Calculated properties

With DFT-PBE, we obtain for tetragonal barium titanium ruthenium oxide (Ba$_2$TiRuO$_6$) [P4/mmm] a volume of the unit cell (10 atoms) of 132.0 Å³.
With TPSS, we obtain for rhombohedral hafnium platinum nickel germanide (Hf$_2$PtNiGe$_2$) [R3m] a volume of the unit cell (hexagonal axes) of 322.3 Å³ and a number of formula units Z of 3.
With DFT (LDA), we obtain for rhombohedral Ga$_2$PBr [R3m] a volume of the unit cell (hexagonal axes) of 298.2 Å³ and a number of formula units Z of 3.
Calculations on Na3Au [Fm-3m] with WC yield a volume of the unit cell of 382.4 Å³ and a number of atoms in the cell of 16.
Calculations on cubic potassium hexabromotellurate(IV) [Fm-3m] with MACE-MPA-0 (machine-learned potential) yield a volume of the unit cell of 1333 Å³ and a number of atoms in the cell of 36.
With PET-OMAD-S (machine-learned potential), we obtain for Ga2SSe2 [Imm2] a volume of the unit cell (Z = 2) of 234.9 Å³.
With r2SCAN+rVV10, we obtain for orthorhombic La$_4$SiSbN [Cmcm] a volume of the unit cell (Z = 4) of 796.3 Å³.
Calculations on vaterite calcium carbonate (Ama2 model) with DFT-r2SCAN yield a volume of the unit cell of 245.0 Å³ and a number of formula units Z of 4.
Calculations on antiperovskite Ba3SnO [Pm-3m] with r2SCANh+SOC yield a volume of the unit cell of 163.2 Å³ and a number of formula units Z of 1.
Calculations on cubic intermetallic WCr$_4$Al [F-43m] with DFT-HSE06 yield a volume of the unit cell of 298.6 Å³ and a number of atoms in the cell of 24.
With rVV10, we obtain for tetragonal cadmium monoxide [P4/nmm] a volume of the unit cell (4 atoms) of 58.74 Å³.
Calculations on Ni3Sn-type Mg$_3$Cd with PBE0 yield a volume of the unit cell of 174.6 Å³, a number of atoms in the cell of 8 and a volume per atom of 21.83 Å³.
With DFT-HSE06, we obtain for Cd5Hg2S6Se [Imm2] a volume of the unit cell of 730.8 Å³, a number of atoms in the cell of 28 and a volume per atom of 26.10 Å³.
With PET-OMat-S (machine-learned potential), we obtain for trigonal PtHf$_4$C$_4$Sn [P3m1] a volume of the unit cell of 177.0 Å³ and a number of atoms in the cell of 10.
With HSEsol, we obtain for Heusler TiRu2Sn [Fm-3m] a volume of the unit cell (Z = 4) of 236.0 Å³.
Calculations on ScTaO3S [P-1] with r2SCAN+rVV10 yield a volume of the unit cell of 648.0 Å³ and a number of atoms in the cell of 48.